compound & space group & case & functional & substitutional energy [eV] \\
\hline
TlCl & Fm-3m & Mg substituting for Tl, 1 in 16 & PET-OMat-S (machine-learned potential) & -0.79 \\
AsIn2Sb & #6 & substitutional Sn impurity at the Sb site (site 3 of 3), 1 in 6 & PBEsol & 0.68 \\